DFT results

hybrid DFT (HSE06) predicts that C on Al's site next to Ca on Al's site in α-Al2O3 in R-3c (remark: C_Al–Ca_Al(-6) can rearrange into a lower defect; C_Al–Ca_Al(-6) has rearranged away from the named sites; the host may rearrange around C_Al–Ca_Al(-6); C_Al–Ca_Al(-6) may not be converged; the host may rearrange around C_Al(-3)) has a binding energy E_b (energy released on pairing) for (C_{Al}-Ca_{Al})⁶⁻ formed from C_{Al}³⁻ + Ca_{Al}⁻ + 2 e⁻ of 0.73 eV.

hybrid DFT (HSE06) gives the (V_{Te}–As_{Te}) defect complex in sphalerite-type cadmium telluride a binding energy E_b (energy released on pairing) for E_F at midgap of 0.62 eV and a binding energy E_b (energy released on pairing) for neutral pair from neutral constituents of 1.22 eV.